## hexagonal WC (#187)
PET-OMat-S (machine-learned potential) results
unit cell volume: 21.15 Å³
number of atoms in the cell: 2

## Ba1 Ge1 Li2 O4 (#121)
DFT-HSE06 results
unit cell volume: 207.5 Å³
number of formula units Z: 2

## Al1 C1 Hf3 (#63)
DFT-r2SCAN results
conventional cell volume: 345.8 Å³
number of formula units Z: 4

## Mo1 S6 Sn1 W1 (#156)
r2SCAN+rVV10 results
unit cell volume: 176.4 Å³
number of atoms in the cell: 9
volume per atom: 19.60 Å³